First-principles data

Q: What does GGA-PBE give for Ca2CuSi3 in Fmmm, orthorhombic?
A: The magnetic moment is 0.00 μB/formula unit.

Q: What does r2SCAN meta-GGA give for IrNaO6Pt in P-31c, trigonal?
A: The magnetic moment is 0.00 μB/formula unit.

Task: estimate the HSE06 hybrid DFT result for orthorhombic EuF3.
Answer: magnetic moment 6.0 μB/formula unit

Q: What does DFT-LDA give for CoFe6Ni in P-6m2, hexagonal (remark: another spin order may be lower)?
A: The magnetic moment is 17.03 μB/formula unit.